Calculated properties

| Compound | Space group | Functional | Absorption of a small sphere in water (400 to 700 nm) [μm²/μm³] | Absorption of a small sphere in water (700 to 1350 nm) [μm²/μm³] |
|---|---|---|---|---|
| Ni₅SnGe | P4/mmm | r2SCAN | 21 | 3.7 |
| SrAg | Cmcm | r2SCAN | 43 | 7.4 |
| MoNi₂B₄ | Immm | r2SCAN | 13 | 5.5 |
| Sc₄CuGa₃ | R3̄m | r2SCAN | 14 | 4.1 |
| Y₂ZnIn₃ | Fmmm | r2SCAN | 13 | 5.5 |
| RhIr₂Zn | C2/m | r2SCAN | 11 | 2.3 |
| Zr₆ZnIn | P4/mmm | r2SCAN | 15 | 4.0 |
| ZrCu4Zn5 | P4/mmm | r2SCAN | 24 | 2.0 |
| La₄RhGa₁₂ | Im3̄m | r2SCAN | 13 | 3.8 |
| Au₃GaSb | P2₁/m | r2SCAN | 20 | 4.3 |
| La₃YIr₈ | R3m | r2SCAN | 13 | 2.6 |
| Pd5CdAl4 | P4/mmm | r2SCAN | 35 | 1.7 |
| YSc₃Pt₄ | P4/mmm | r2SCAN | 32 | 6.1 |
| YZr3C2S2 | P3m1 | r2SCAN | 18 | 7.3 |
| CrFeIr₂ | P4/mmm | r2SCAN | 7.4 | 2.4 |
| Sc2Rh5InGe2 | P4/mbm | r2SCAN | 15 | 4.2 |
| Sc₅HfAl₄ | P4/mmm | r2SCAN | 14 | 4.3 |
| TmPdGa₂ | Cmcm | r2SCAN | 17 | 5.7 |
| La₄YMg₂ | R3̄m | r2SCAN | 19 | 4.1 |
| Cs4NaU3O12 | Im-3m | r2SCAN | 3.0 | 1.3 |
| Am₂Ti₂O₅S₂ | I4/mmm | r2SCAN | 4.4 | 4.7 |
| Ti₃Pd | Pm3̄n | r2SCAN | 19 | 3.3 |
| Ti₂CrRu | P4/mmm | r2SCAN | 7.4 | 5.2 |
| Hf3IrGa3 | Cmcm | r2SCAN | 18 | 5.6 |
| Mg₄PdGa₃ | P4/mmm | r2SCAN | 14 | 1.3 |
| YZrP₂ | R3̄m | r2SCAN | 13 | 14 |
| Ca₅Al₂Sn₅ | C2/m | r2SCAN | 14 | 4.7 |
| MgSnP | C2/m | r2SCAN+rVV10 | 6.6 | 3.2 |
| Ti₄CuSnC₂ | P6̄m2 | r2SCAN | 13 | 6.4 |
| AgHf₄S₈ | F4̄3m | r2SCAN | 5.1 | 2.4 |
| LaNi | Pnma | r2SCAN | 14 | 4.5 |
| ScMgAuGa | F-43m | r2SCAN | 16 | 6.2 |